Task: estimate the r2SCAN+U+rVV10 result for NiGeO3 (R-3, no. 148).
Answer: unit cell volume (hexagonal axes, 30 atoms) 286.8 Å³

Q: What does r2SCAN give for CaSmAlO4 (I4mm, no. 107)?
A: The unit cell volume (14 atoms) is 160.9 Å³.

Q: What does SevenNet-0 (machine-learned potential) give for Zr4C2PSe (P-6m2, no. 187)?
A: The unit cell volume is 130.7 Å³ and the number of formula units Z is 1.

Q: What does LDA give for HgSbAs (P3m1, no. 156)?
A: The cell volume V is 71.56 Å³, the number of atoms in the cell is 3 and the volume per atom is 23.85 Å³.

Task: estimate the PBE+D3 result for MgBr2 (R-3m, no. 166).
Answer: volume of the unit cell (hexagonal axes, 9 atoms) 244.0 Å³ and volume per atom 27.11 Å³

Q: What does PBEsol give for Zr2MoWFe8 (P3m1, no. 156) (remark: doubtful)?
A: The volume of the unit cell is 150.7 Å³ and the number of formula units Z is 1.

Task: estimate the SevenNet-0+D3(BJ) (machine-learned potential) result for ZrSb2O6F2 (P-3m1, no. 164).
Answer: unit-cell volume 162.9 Å³ and number of atoms in the cell 11

Task: estimate the PET-OMAD-S (machine-learned potential) result for AuGa3 (Fm-3m, no. 225).
Answer: volume of the unit cell (16 atoms) 278.3 Å³

Q: What does HSE06 give for CaNiC (P4_2/mmc, no. 131)?
A: The volume of the unit cell is 94.50 Å³ and the number of formula units Z is 2.

Q: What does r2SCAN give for SrInRuO5 (C2/m)?
A: The volume of the unit cell (Z = 4) is 416.6 Å³.

Task: estimate the PBEsol result for In2GaP2Sb (Cm, no. 8).
Answer: unit cell volume (12 atoms) 314.1 Å³

Q: What does PBEsol give for Mo12SnPb3 (Fm-3, no. 202)?
A: The conventional cell volume is 1063 Å³ and the number of atoms in the cell is 64.

Task: estimate the r2SCAN result for SnAl2HfO6 (P4/mmm, no. 123).
Answer: conventional cell volume (10 atoms) 100.2 Å³

Task: estimate the PET-OMat-S (machine-learned potential) result for MnFeAs (P-62m, no. 189).
Answer: volume of the unit cell 118.0 Å³ and number of formula units Z 3

Q: What does PBEsol give for rocksalt ZrB (Fm-3m, no. 225)?
A: The cell volume V (8 atoms) is 115.1 Å³ and the volume per atom is 14.39 Å³.

Q: What does PBEsol give for perovskite CaTcO3?
A: The cell volume is 226.4 Å³ and the number of formula units Z is 4.

Q: What does r2SCAN give for Ga2Al3As3Sb2 (Imm2, no. 44)?
A: The cell volume V is 506.1 Å³ and the number of atoms in the cell is 20.

Task: estimate the r2SCAN result for BaPt2Sn (Pmmn, no. 59).
Answer: unit-cell volume (8 atoms) 207.8 Å³ and volume per atom 25.97 Å³

Task: estimate the PBEsol result for Hf2SiGeO8 (I-4m2, no. 119).
Answer: unit-cell volume (24 atoms) 268.4 Å³ and volume per atom 11.18 Å³

Q: What does HSEsol+SOC give for Mg2Cd2HgTe5 (R3m, no. 160)?
A: The volume of the unit cell (hexagonal axes) is 1006 Å³ and the number of atoms in the cell is 30.

Task: estimate the MS2 result for TiSiO4 (Cmmm, no. 65).
Answer: unit cell volume (12 atoms) 110.5 Å³

Task: estimate the PBEsol result for Hg2Zn2STe3 (P1, no. 1).
Answer: cell volume (8 atoms) 230.6 Å³

Q: What does SevenNet-0 (machine-learned potential) give for Au5In (P2/m, no. 10)?
A: The cell volume (Z = 1) is 112.9 Å³.

Task: estimate the WC result for YP (Cmcm, no. 63).
Answer: cell volume V (8 atoms) 169.1 Å³ and volume per atom 21.14 Å³

Task: estimate the r2SCAN result for AcBeGe (P6_3/mmc, no. 194).
Answer: cell volume (Z = 2) 137.5 Å³

Q: What does PBEsol give for CdAlGaS4 (I-4, no. 82)?
A: The conventional cell volume is 309.1 Å³ and the number of atoms in the cell is 14.

Q: What does MACE-MPA-0 (machine-learned potential) give for Ge2Si (P3m1, no. 156)?
A: The unit cell volume (12 atoms) is 269.6 Å³ and the volume per atom is 22.47 Å³.

Task: estimate the r2SCAN+rVV10 result for Mg8Ru5Os3B32 (Pm).
Answer: cell volume V (Z = 1) 448.8 Å³

Task: estimate the optB88-vdW result for CrTa4NbB6 (P2/m).
Answer: unit cell volume (12 atoms) 140.8 Å³ and volume per atom 11.73 Å³

Task: estimate the HSE06 result for IrPd5Si3 (I-4m2, no. 119).
Answer: unit-cell volume (Z = 2) 270.5 Å³ and volume per atom 15.03 Å³

Q: What does r2SCAN+SOC give for HfV3 (Fm-3m, no. 225)?
A: The volume of the unit cell is 244.0 Å³ and the number of atoms in the cell is 16.

Task: estimate the r2SCAN result for WSi12As6 (R-3, no. 148).
Answer: unit cell volume (hexagonal axes) 1241 Å³ and number of atoms in the cell 57